Computed values

crystal & space group & functional & remark & result \\
\hline
YCu2ScO2Se2 & P4mm & r2SCAN + SOC & The undoped crystal's own electrons and holes change the coefficient by 10 μV/K or more up to 10¹⁸ per cm³ at 900 K, and the second set's often at heavier doping and lower temperature too. Those values hang on the gap, and on giving electrons and holes the same relaxation time. r2SCAN usually makes a gap too narrow. HSE06 gives these bands a gap of 2.10 eV & undoped a-axis Seebeck coefficient at 600 K 625 μV K⁻¹; undoped a-axis Seebeck coefficient at 900 K 382 μV K⁻¹; Seebeck coefficient S$_c$ of the undoped material at 600 K -958 μV K⁻¹; Seebeck coefficient S$_c$ of the undoped material at 900 K -734 μV K⁻¹ \\
LaCuTeS & P21/c & HSE06 + SOC & - & undoped Seebeck coefficient at 600 K -112 μV K⁻¹; undoped Seebeck coefficient at 900 K -84 μV K⁻¹ \\
Ag$_5$(PO$_4$)Se & P4/nmm, #129 & r2SCAN + SOC & The undoped crystal's own electrons and holes change the coefficient by 10 μV/K or more up to 10¹⁸ per cm³ at 600 K and up to 10¹⁹ at 900 K, and the second set's often at heavier doping and lower temperature too. Those values hang on the gap, and on giving electrons and holes the same relaxation time. r2SCAN usually makes a gap too narrow. HSE06 gives these bands a gap of 1.34 eV & undoped Seebeck coefficient at 600 K -148 μV K⁻¹; undoped Seebeck coefficient at 900 K -91 μV K⁻¹ \\
Ge$_2$TeS & P2$_1$/m, #11 & r2SCAN + SOC & The undoped crystal's own electrons and holes change the coefficient by 10 μV/K or more up to 10¹⁸ per cm³ at 600 K and up to 10¹⁹ at 900 K, and the second set's often at heavier doping and lower temperature too. Those values hang on the gap, and on giving electrons and holes the same relaxation time. r2SCAN usually makes a gap too narrow. HSE06 gives these bands a gap of 0.83 eV & undoped Seebeck coefficient at 300 K 299 μV K⁻¹; undoped Seebeck coefficient at 600 K 194 μV K⁻¹; undoped Seebeck coefficient at 900 K 142 μV K⁻¹ \\